Simulation summary

LiAmO2 (space group Pnma) by HSE06 → calculated band gap 2.23 eV
Mg₆MnRh₅ (space group Cmmm, No. 65) by r2SCAN → calculated band gap 0.00 eV
AgCaScF₆ (space group P3, No. 143) by MVS → calculated band gap 4.39 eV
CsRbLiInH₆ (space group P3m1, No. 156), +1.6% (0001) biaxial strain by HISS+SOC → calculated band gap 2.92 eV
rhombohedral Sb2Te3 (space group R-3m), +2.4% shear strain between [11-20] and [1-100] by GW (G0W0@HSE06) → calculated band gap 0.31 eV; vs observed: unstrained Sb2Te3 (tetradymite, R-3m): band gap 0.3 eV (298 K)
BaPd₂SbP (space group I4/mmm, No. 139) by HSE06 → calculated band gap 0.00 eV
MnPbO₃ (space group R-3, No. 148) by DD-RSH-CAM → calculated band gap 3.04 eV
AgCu₄Ta₃O₁₂ (space group P-1, No. 2) by r2SCAN+U → calculated band gap 1.24 eV